| compound | space group | theory | remark | result |
|---|---|---|---|---|
| BiSbSe3 | R3m | r²SCAN+D3(BJ) | - | conventional cell volume (hexagonal axes) 419.4 Å³; number of formula units Z 3; volume per atom 27.96 Å³ |
| chromium diantimonide (CrSb2) | Pnnm | revPBE+D3 | D3 may have made this false | unit cell volume (6 atoms) 131.6 Å³ |
| LaSr2LiSe4 | P2/m | HSE06 | - | unit cell volume 229.3 Å³; number of atoms in the cell 8 |
| Ba2Ca3Mg | P63/mmc | r²SCAN | - | conventional cell volume 573.8 Å³; number of atoms in the cell 12 |
| Be2Ge5N8 | Pmn21 | r²SCAN | - | volume of the conventional unit cell (Z = 2) 313.8 Å³ |
| SnCr2S4 | P2/m | r²SCAN+rVV10 | - | unit cell volume 140.0 Å³; number of formula units Z 1 |
| ReRb2CsO4 | I-4 | PBEsol+U | - | cell volume V 344.9 Å³; number of formula units Z 2; volume per atom 21.56 Å³ |
| RbCsSe | Pnma | r²SCAN+rVV10 | - | unit cell volume (Z = 4) 480.8 Å³ |
| Ti4Re2Hg | P4/nmm | r²SCAN+rVV10 | - | cell volume V 230.0 Å³; number of formula units Z 2 |
| Ni2TlS3 | P-3m1 | r²SCAN | - | unit cell volume (12 atoms) 231.8 Å³ |
| CoLi2BO4 | I-4 | r²SCAN+U | - | cell volume (Z = 2) 143.7 Å³ |
| Fe2Hf4AsP | Pm | r²SCAN | - | unit cell volume (8 atoms) 136.0 Å³ |